Calculations on B2PSb in I-42d with vdW-DF2 yield a cell volume of 246.7 Å³ and a number of formula units Z of 4.
With r2SCAN+rVV10, we obtain for BaHP in P2_1/m, no. 11 a cell volume (6 atoms) of 147.1 Å³ and a volume per atom of 24.51 Å³.
With PBEsol, we obtain for FeRuSe6Sr2 in C2/m, no. 12 (remark: not the ground state) a cell volume of 440.6 Å³ and a number of formula units Z of 2.
Calculations on Hg2TeS in P-4m2 with BLYP yield a cell volume of 137.7 Å³ and a number of formula units Z of 1.
Calculations on KCu3O4 in P4/mmm with r2SCAN yield a cell volume of 115.3 Å³ and a number of atoms in the cell of 8.
With PBEsol, we obtain for ZrN in P63/mmc a cell volume of 47.13 Å³ and a number of formula units Z of 2.
Calculations on wurtzite AsIn with r2SCAN+D3(BJ) yield a cell volume of 112.0 Å³, a number of formula units Z of 2 and a volume per atom of 28.01 Å³.
With PBEsol+D3, we obtain for CaF2 in P63/mmc a cell volume (Z = 2) of 69.14 Å³.
Calculations on SnSi2N4 in Imma with r2SCAN yield a cell volume (Z = 4) of 276.3 Å³.
With PBEsol, we obtain for Ga2Mn in P4/mmm, no. 123 a cell volume of 45.95 Å³ and a number of formula units Z of 1.
With SevenNet-0 (machine-learned potential), we obtain for A-type Eu2O3 a cell volume (5 atoms) of 75.09 Å³.
With MACE-MPA-0 (machine-learned potential), we obtain for HfO6RuSr2 in I4/m, no. 87 a cell volume (Z = 2) of 265.4 Å³.
Calculations on Be5Pt in F-43m, no. 216 with r2SCAN yield a cell volume (24 atoms) of 211.7 Å³.
Calculations on CrO4Ta in I4_1md, no. 109 with PBE0 yield a cell volume of 259.9 Å³ and a number of atoms in the cell of 24.
With SevenNet-l3i5 (machine-learned potential), we obtain for Zr4AuIn3 in P4/mmm a cell volume of 174.6 Å³ and a number of atoms in the cell of 8.
Calculations on GeHfN8Si2Zr2 in Pm, no. 6 with PBE yield a cell volume (Z = 1) of 197.9 Å³.
With MACE-MPA-0 (machine-learned potential), we obtain for Pb3S4Zn in R-3m, no. 166 a cell volume (hexagonal axes, 24 atoms) of 580.7 Å³.
Calculations on AlCuGaLiSe4 in Aem2, no. 39 with PBEsol yield a cell volume of 708.1 Å³ and a number of formula units Z of 4.
With PBEsol, we obtain for stannite-type Cu2HgSnTe4 a cell volume (Z = 2) of 471.6 Å³.
With PBEsol, we obtain for CuGa4MnSc2 in Amm2, no. 38 a cell volume (16 atoms) of 252.4 Å³ and a volume per atom of 15.78 Å³.
With r2SCAN+rVV10, we obtain for C12H19NOZn in P-1, no. 2 a cell volume of 576.6 Å³, a number of atoms in the cell of 68 and a volume per atom of 8.480 Å³.
With r2SCAN+D3(BJ)-ATM, we obtain for TiAuAl in F-43m a cell volume of 221.5 Å³ and a number of formula units Z of 4.
Calculations on AuMg4Pd2Pt in R-3m, no. 166 with r2SCAN yield a cell volume (hexagonal axes) of 385.4 Å³, a number of formula units Z of 3 and a volume per atom of 16.06 Å³.
With HSE06, we obtain for IrCuMg4 in P4/mmm a cell volume (Z = 1) of 122.7 Å³.